First-principles data

YMg(111) [Pm-3m] contact on MgB₉N(0001) [R-3m]
functional: r2SCAN+rVV10 with HSE06 band edges
remark: this method failed a lab check: a barrier's change between two metals on one substrate
Schottky barrier to the conduction band: 0.70 eV
Schottky barrier to the valence band: 1.65 eV

WO₃ [#19], 600 K
functional: DFT-r2SCAN
median MFP of heat-carrying phonons: 7.0 nm
median vg of heat-carrying phonons: 2.8 km/s
median τph (heat carriers): 2.1 ps

NiAs-type BiPt
functional: r2SCAN+rVV10
ΔHf: -0.3 eV/atom

Ge₃NbO₈ [#65], constrained to the Hf₃NbO₈ lattice
functional: MGGAC
electronic DOS in a window of about ±0.4 eV centered on the Fermi energy: 0.163 states/eV per atom

W₂TiScC₃ [#8]
functional: DFT-r2SCAN
per-atom electron population of the occupied C(2p) states: 3.3
occupied C 2p band centre relative to EF: -4.38 eV

CdBaRb₂Br₆ [#14]
functional: r2SCAN+rVV10
average Bader charge of Rb: 0.85 e
average Bader charge of Ba: 1.55 e
average Bader charge of Cd: 1.12 e
average Bader charge of Br: -0.73 e

Cr₂AlC(0001) [P6₃/mmc]/AgScSe₂(10-12) [P-3m1] interface, lattice match 3
functional: r2SCAN+rVV10
remark: this method failed a lab check: work of separation
work of interfacial separation: 2.49 J/m2

ZnGeTeO₆ [#150]
functional: DFT-r2SCAN
optical dielectric constant calculated with r2SCAN: 4.06

zincblende ZnTe(100) slab
functional: r2SCAN+rVV10
surface energy γ: 0.6 J/m2
expt.: ZnTe (F-43m): surface energy = 0.56 J/m² ((110) face, fracture energy, fracture experiments)

Au₃Y₂Si [#25]
functional: DFT-r2SCAN
Y-4d N(EF) per eV per Y atom: 0.62
Au-5d N(EF) per eV per Au atom: 0.059
Si-3p N(EF) per eV per Si atom: 0.33

C₁₁H₂₄N₂O₄ [#1]
functional: DFT-HSE06
calculated energy gap: 6.8 eV

Y2O2(SO4) [C2/c]
functional: DFT-r2SCAN
Pugh's ductility index (B/G): 2.51
compressional wave velocity: 6.48 km/s
sound velocity vT (shear mode): 3.31 km/s
Debye sound velocity vD: 3.71 km/s
Debye temperature: 485 K
κL,min: 1.4 W/m·K
expt.: Debye temperature = 360 K (powder, calorimetric, common value for Y, La and Eu compounds, +/-50 K, heat-pulse calorimetry)

FeMn₅Ge₃(11-20) slab [#193]
functional: DFT-r2SCAN
surface energy γ: 1.2 J/m2

MnCa₂O₄ [#139]
functional: r2SCAN+U
electron eff. mass (ab plane): 0.29 m_e

BaBe3O4 [P-62c]
functional: DFT-HSE06
calculated minimum direct band gap: 5.97 eV
calculated band gap including spin-orbit coupling: 5.87 eV

IrRuCu2Al4 [P3m1]
functional: DFT-r2SCAN
ΔHf: -0.4 eV/atom

Zn₄P₆N₁₂S(211) slab [#217], terminated by half a plane of N over N and 3 Zn
functional: DFT-r2SCAN
work function: 6.4 eV

NaLuS₂(0001) [R-3m]/CdO(100) [Fm-3m] interface
functional: r2SCAN+rVV10
work of interfacial separation: 0.60 J/m2
shortest interatomic distance across the interface: 2.20 Å
interface dipole Δ: -1.55 eV

MgVO₅As [#19]
functional: DFT-r2SCAN
V quadrupolar coupling magnitude: 12.3 MHz
V NQR frequency ν_NQR (highest line): 2.62 MHz
Vzz(As): 5.46 ×10²¹ V/m²
As-site field-gradient asymmetry parameter: 0.78
As quadrupolar coupling magnitude: 41.1 MHz
As NQR frequency ν_NQR (highest line): 22.6 MHz

AlB₄P₅ [#160]
functional: DFT-r2SCAN
unit-cell parameter a: 3.318 Å
c-axis lattice parameter: 41.70 Å
density: 2.821 g/cm3
average nearest-neighbor distance: 1.998 Å

ThBrF3 [Pnma]
functional: r2SCAN + SOC
hole-band spin splitting: 0.00 meV
coefficient α of the SOC-induced valence-band spin splitting: 0.00 eV Å
spin splitting of the conduction band: 0.00 meV
conduction-band spin-splitting coefficient α: 0.00 eV Å

HfLaNaO₄ [#129]
functional: HSE06+BSE
remark: doubtful
binding energy of the first direct exciton: 0.911 eV
real part of the complex refractive index at 589 nm with excitonic effects: 1.948

a-Hf₀.₅₄Al₀.₂₃Sr₀.₂₃O₀.₆₆N₀.₆₆
functional: r2SCAN+rVV10
remark: a learned potential made the glass
optical dielectric constant: 4.76
ε(0): 18.2

Na2PbI4 [Cmmm]
functional: PBEsol+D3(BJ)
remark: doubtful
hole conductivity effective mass (directional harmonic mean): 1.029 m_e

GeAs₂Te₄ [#166]
functional: rVV10
calculated Eg^dir: 0.289 eV

PuK₂Si₂O₆ [#166]
functional: DFT-r2SCAN
total magnetic moment per atom: 0.0 Bohr magnetons per atom

α-Ga₂O₃, Zn substituting for Ga
functional: r2SCAN with HSE06 band edges
(0/-) acceptor level above the valence band: 1.44 eV
(0/-) acceptor level below the conduction band: 3.18 eV
expt.: Ga2O3 (β, C2/m): defect level above the valence band = 0.79 eV (film, for Zn, deep acceptor, Zn on Ga site, Mg-Zn co-doped, optical absorption)

K₂NaV₅O₁₄·5H₂O [#2]
functional: DFT-r2SCAN
Eg (r2SCAN, no SOC): 2.61 eV

Zr3Pd4 [R-3], Pt substituting for Pd (site 2 of 3), 1 in 16
functional: r2SCAN+SOC
remark: doubtful: it includes the strain energy of another functional's geometry
substitutional energy: -0.6 eV

CuHgMn2O6 [P-1]
functional: HSEsol
volume: 10 Å³ per atom

a-O₇₁.₄₃Ta₂₈.₅₇, Gd substituting for Ta, average over sites, Fermi level at the valence band maximum, relative to hcp Gd and bcc Ta metals
functional: DFT-r2SCAN
remark: the same calculation in HSE06 failed its lab check; a learned potential made the glass
defect formation energy (q = 0): 2.16 eV
defect formation energy (q = -1): 3.51 eV
defect formation energy (q = -2): 4.31 eV

Ca₂GeO₄ [#62]
functional: DFT-r2SCAN
shear modulus: 49 GPa
E: 124 GPa